Simulation summary

TaIr3 (100)/RbNdS2 (10-14); r2SCAN+rVV10 with HSE06 band edges (remark: this method failed a lab check: a barrier's change between two metals on one substrate; 4f levels left out); n-type Schottky barrier 0.386 eV; p-type Schottky barrier 2.69 eV
Fm-3m Ca(100) on I4/mmm Ba2SnO4(001); r2SCAN+rVV10 with HSE06 band edges (remark: this method failed a lab check: a barrier's change between two metals on one substrate); n-type Schottky barrier 0.102 eV; p-type Schottky barrier 4.32 eV
ScGa2 on 3C-SiC(001); r2SCAN with HSE06 band edges (remark: this method failed its lab check); n-type Schottky barrier 0.04 eV; p-type Schottky barrier 2.18 eV
YMg (110)/SiC (110) [F-43m]; r2SCAN+rVV10 with HSE06 band edges (remark: this method failed a lab check: a barrier's change between two metals on one substrate); n-type Schottky barrier 0.732 eV; p-type Schottky barrier 1.49 eV
Eu/BAs (001) metal-semiconductor junction; r2SCAN with HSE06 band edges (remark: this method failed a lab check: a barrier's change between two contacts on one III–V crystal; this method failed a lab check: a barrier's change between two nitrides or other such compounds on Si or Ge); n-type Schottky barrier 1.12 eV; p-type Schottky barrier 0.64 eV
TiSi2/Si (100) metal-semiconductor junction, with segregated Er; r2SCAN with HSE06 band edges (remark: this method failed its lab check; 4f levels left out); n-type Schottky barrier 0.40 eV; p-type Schottky barrier 0.72 eV
ScAl3 (110)/AlGaAs2 (100) [zincblende (110)]; r2SCAN+rVV10 with HSE06 band edges (remark: this method failed a lab check: a barrier's change between two metals on one substrate); n-type Schottky barrier 1.11 eV; p-type Schottky barrier 0.64 eV
ZrTe3 (001)/MgF2 (100); r2SCAN+rVV10 with HSE06 band edges (remark: this method failed a lab check: a barrier's change between two metals on one substrate); n-type Schottky barrier 3.26 eV; p-type Schottky barrier 6.38 eV
HfSi (001)/P2O5 (100); r2SCAN+rVV10 with HSE06 band edges (remark: this method failed a lab check: a barrier's change between two metals on one substrate); n-type Schottky barrier 0.686 eV; p-type Schottky barrier 6.92 eV
ZrGe/CdS (0001) metal-semiconductor junction; r2SCAN with HSE06 band edges (remark: this method failed its lab check); n-type Schottky barrier -0.27 eV; p-type Schottky barrier 2.43 eV
AuAl2/Si (110) metal-semiconductor junction; r2SCAN with HSE06 band edges (remark: this method failed its lab check); n-type Schottky barrier 0.74 eV; p-type Schottky barrier 0.38 eV
RhSi (100)/Zr3GeO8 (101); r2SCAN+rVV10 with HSE06 band edges (remark: this method failed a lab check: a barrier's change between two metals on one substrate); n-type Schottky barrier 1.92 eV; p-type Schottky barrier 3.80 eV
Fe (110)/GdVO4 (100); r2SCAN+rVV10 with HSE06 band edges (remark: this method failed a lab check: a barrier's change between two metals on one substrate; 4f levels left out); n-type Schottky barrier 0.70 eV; p-type Schottky barrier 3.76 eV
Pm-3m ScPt(110) on F-43m YPtSb(110); r2SCAN+rVV10 with HSE06 band edges (remark: this method failed a lab check: a barrier's change between two metals on one substrate); n-type Schottky barrier 0.748 eV; p-type Schottky barrier -0.105 eV
PtGe (101)/YPtSb (110); r2SCAN+rVV10 with HSE06 band edges (remark: this method failed a lab check: a barrier's change between two metals on one substrate); n-type Schottky barrier 0.720 eV; p-type Schottky barrier -0.0772 eV
ML PtTe2/Pt (100); r2SCAN+rVV10 with HSE06 band edges (remark: the sheet didn't stay whole; this method failed a lab check: a barrier's change between two contacts, against spectra); n-type Schottky barrier 1.00 eV; p-type Schottky barrier -0.351 eV
NbPd3/InGaP2 (001) metal-semiconductor junction; r2SCAN with HSE06 band edges (remark: this method failed its lab check); n-type Schottky barrier 0.77 eV; p-type Schottky barrier 0.96 eV
P-3m1 Ta2C(0001) on C2/m MnPS3(001); r2SCAN+rVV10 with HSE06 band edges (remark: this method failed a lab check: a barrier's change between two metals on one substrate); n-type Schottky barrier 1.77 eV; p-type Schottky barrier 1.21 eV
Pm-3m SmRh(100) on F-43m BAs(100), fit 2; r2SCAN+rVV10 with HSE06 band edges (remark: this method failed a lab check: a barrier's change between two metals on one substrate; 4f levels left out); n-type Schottky barrier 1.23 eV; p-type Schottky barrier 0.529 eV
Au(111) on GeO2(100) (rutile structure); r2SCAN+rVV10 with HSE06 band edges; n-type Schottky barrier -0.03 eV
Ti(0001) on SnO(001) (litharge structure); r2SCAN+rVV10 with HSE06 band edges; n-type Schottky barrier -0.09 eV
Pb (100)/Ag2BaGeS4 (001); r2SCAN+rVV10 with HSE06 band edges (remark: this method failed a lab check: a barrier's change between two metals on one substrate); n-type Schottky barrier 0.361 eV; p-type Schottky barrier 1.27 eV
Ta5B6/Ga2AsP (001) metal-semiconductor junction; r2SCAN with HSE06 band edges (remark: this method failed its lab check); n-type Schottky barrier 1.22 eV; p-type Schottky barrier 0.58 eV
Mo/InAlP2 (001) metal-semiconductor junction; r2SCAN with HSE06 band edges (remark: this method failed a lab check: a barrier's change between two contacts on one III–V crystal; this method failed a lab check: a barrier's change between two nitrides or other such compounds on Si or Ge); n-type Schottky barrier 0.98 eV; p-type Schottky barrier 1.25 eV